Calculated properties

diamond-cubic Ge in Fd-3m, vacancy of Ge next to interstitial O by HSE06 → association energy for p-type limit, EF = Ev (> 0 is attractive) 1.52 eV, association energy for EF = Ev + Eg/2 (> 0 is attractive) 1.34 eV, association energy for n-type limit, EF = Ec (> 0 is attractive) 0.93 eV, association energy for neutral defects (> 0 is attractive) 1.52 eV
Nd2MoTe3O12 in Pnma, no. 62 by HSE06 (remark: 4f levels left out) → theoretical minimum direct band gap 4.18 eV, theoretical energy gap including spin-orbit interaction 4.17 eV, theoretical spin-orbit-corrected direct band-gap energy 4.17 eV
WCoIr2 in Cmcm, no. 63 by r2SCAN → modulus of elasticity in shear 158 GPa, E-modulus 406 GPa, negative ratio of transverse to axial strain 0.29, ρ 19 g/cm³, bulk modulus 318 GPa, Ranganathan–Ostoja-Starzewski anisotropy index 0.22
SrY2Ag2Al7 in R-3m, no. 166 by r2SCAN → average volume of strontium atoms by Bader partitioning 18.5 Å³, average volume of yttrium atoms by Bader partitioning 17.2 Å³, average volume of silver atoms by Bader partitioning 24.8 Å³, average volume of aluminum atoms by Bader partitioning 19.8 Å³
HfTa2Mo in Immm by r2SCAN → free-carrier plasma energy without interband screening 5.83 eV, minimum Drude plasma frequency over polarization directions 4.86 eV, lowest plasmon excitation energy 14.11 eV, solar absorptivity of the opaque material 39 %, VLT (10 nm film) 25 %, width of the hyperbolic region 0.00 eV
Ca2AuAs in Amm2, no. 38 by r2SCAN+rVV10 → D(EF) with spin-orbit interaction 0.18 per eV per atom
V4AuInC2 in P-6m2 by r2SCAN → volume-normalized absorption cross section of a small nanosphere in water (400–700 nm) 14 μm²/μm³, volume-normalized absorption cross section of a small nanosphere in water (700–1350 nm) 4.2 μm²/μm³
NiV3O8 in C2, no. 5 by r2SCAN+U and HSE06 → highest infrared-active longitudinal optical mode frequency 1014 cm^-1
LaPdCrO6 in P-31c, no. 163 by r2SCAN → E_hull 135 meV/atom, cohesive energy of the solid 5.12 eV/atom, ρ 5.67 g/cm³
Hf2Se3S in P-3m1, no. 164 by r2SCAN+rVV10 → average vibrational frequency of the hafnium atoms 109 cm^-1, average vibrational frequency of the selenium atoms 158 cm^-1, average vibrational frequency of the sulfur atoms 256 cm^-1
TiTa4Nb in P-3m1, no. 164 by r2SCAN → CIELAB lightness 71, colour parameter a* 12, color parameter b* -2, C* 12
K2Sc2ZrSe6 in C2/m, no. 12 by r2SCAN+rVV10 → electron DOS mass mde 2.1 m₀, conduction-band effective DOS at room temperature 7.5e+19 cm⁻³, energy difference between the first and second conduction bands 0.23 eV, hole eff. mass 0.54 m₀, valence-band density-of-states effective mass 1.5 m₀, effective density of states in the valence band at room temperature 4.5e+19 cm⁻³
LiMoSiO4 in Cmcm, no. 63 by r2SCAN+U shifted to the HSE06 gap → direct absorption edge (α = 1 μm⁻¹) 3.98 eV, theoretical optical absorption onset relative to Eg 0.70 eV, direct absorption edge (α = 10 μm⁻¹) 4.53 eV, α at 589 nm (direct transitions only) 0.00 per μm, maximum theoretical PV efficiency for a 0.5-micrometer-thick absorber (direct absorption only) 0.2 %
Cs2WBr2Cl4 in I4/mmm by r2SCAN+U+rVV10 shifted to the HSE06 gap → theoretical optical absorption onset relative to Eg 1.79 eV, direct absorption edge (α = 10 μm⁻¹) 3.25 eV, α at 589 nm (direct transitions only) 0.00 per μm, maximum theoretical PV efficiency for a 0.5-micrometer-thick absorber (direct absorption only) 2.4 %
PdSeO3 in P2_1/m, no. 11 by r2SCAN+rVV10 → lowest q = 0 optical phonon frequency ν_opt (minus sign if imaginary) 101.5 cm^-1
C10H10LiNO3 in C2, no. 5, hole transport by HSE06 + spin-orbit coupling (remark: The holes are so heavy that they may hop rather than move in bands, which the calculation assumes) → (S²σ/τ)_max at room temperature 2.6 ×10¹⁰ W/(m K² s), (S²σ/τ)_max at T = 600 K 2.9 ×10¹⁰ W/(m K² s), (S²σ/τ)_max at T = 900 K 2.6 ×10¹⁰ W/(m K² s)